With r2SCAN+rVV10 with HSE06 band edges, we obtain for Fm-3m MgO(100) on F-43m CdTe(100) a valence offset (film less substrate) of -2.10 eV and a conduction offset (film less substrate) of 3.30 eV.